Calculated properties

Calculations on a missing arsenic atom (v_{As}) in chalcopyrite As2SiZn (optimal growth conditions for forming the defect) with r2SCAN with HSE06 band edges yield a formation energy in the +1 charge state with the Fermi level at the valence band maximum of 2.00 eV, a formation energy in the 0 charge state with the Fermi level at the valence band maximum of 2.53 eV, a formation energy in the -1 charge state with the Fermi level at the valence band maximum of 3.10 eV, a formation energy in the -2 charge state with the Fermi level at the valence band maximum of 4.43 eV and a formation energy in the -3 charge state with the Fermi level at the valence band maximum of 6.16 eV. Calculations on InOCl on GeSe with HSE06 with r2SCAN's spin-orbit shift yield a calculated Eg(bottom layer) of 1.82 eV and a calculated Eg(top layer) of 4.25 eV. Calculations on GaPt5Zn4 (P4/mmm) with r²SCAN yield a Ga-site Vzz of -4.23 ×10²¹ V/m², a η of the EFG at Ga of 0.00, an abs(CQ) for Ga of 17.5 MHz and a highest Ga NQR frequency of 8.75 MHz. Calculations on AtFrO6Pt (P312) with r²SCAN yield an electron DOS mass mde of 2.7 m_e, a conduction band effective density of states Nc at 300 K of 1.1e+20 cm⁻³, a ΔE to next CB of 1.63 eV, a hole mass of 4.2 m_e, a density of states effective mass of holes of 10 m_e and a Nv at 300 K of 8.1e+20 cm⁻³. Calculations on CaF6HgMg (P42nm) with r²SCAN yield an electron band mass of 0.71 m_e. Calculations on orthorhombic PdS2 (Pbca) with r2SCAN+rVV10 yield a calculated direct gap Eg^dir of 0.98 eV. With AM05, we obtain for a neutral germanium antisite on the aluminum site (Ge_{Al}) in Al3Ge2NiY3 (P31m) (27-site supercell) a DOS within ~0.4 eV of EF of 0.437 states/eV per atom. Calculations on CaHf2N4Zr (Imma) with r²SCAN yield a volume-normalized absorption cross section of a small nanosphere in water (400–700 nm) of 37 μm²/μm³ and a volume-normalized absorption cross section of a small nanosphere in water (700–1350 nm) of 8.0 μm²/μm³. Calculations on CaLaPTe (R3m) with r²SCAN yield a V/N of 30.2 Å³/atom. With r2SCAN with HSE06 band edges, we obtain for BP(110) with a ZrB2 overlayer (remark: this method failed a lab check: a barrier's change between two contacts on one III–V crystal; this method failed a lab check: a barrier's change between two nitrides or other such compounds on Si or Ge) a φBn of 1.28 eV and a φBp of 0.67 eV. Calculations on AlAuCa4 (P21/m) with r²SCAN yield a volume-normalized absorption cross section of a small nanosphere in water (400–700 nm) of 43 μm²/μm³ and a volume-normalized absorption cross section of a small nanosphere in water (700–1350 nm) of 6.0 μm²/μm³. With r2SCAN+rVV10+SOC, we obtain for Sr substituting for Y in Y2ScAlN4 (C2/m) (1 in 8) (remark: doubtful: it includes the strain energy of another functional's geometry) a substitution energy E_sub of 3.88 eV. With r²SCAN, we obtain for amorphous Zr60Sr40 oxide (remark: a learned potential made the glass) a total dielectric constant (electronic + ionic) of 20.290. With HSE06, we obtain for BiMn2O6Tl (R3) a calculated band gap of 0.76 eV. Calculations on Mg4S7TeZn4 (F-43m) with r²SCAN yield a misfit strain for the best simple symmetry-preserving match to GaAs(001) of 0.8 %. With vdW-DF2, we obtain for Cu6Mg4PdPt (R-3m) (superlattice period 1 + 1) a DOS within ~0.4 eV of EF of 0.308 states/eV per atom.